Calculated properties

| crystal | space group | theory | resistivity times mean free path along worst axis [×10⁻¹⁶ Ω m²] |
|---|---|---|---|
| monoclinic Mg2Ag3Au4 | C2/m | r²SCAN | 12.7 |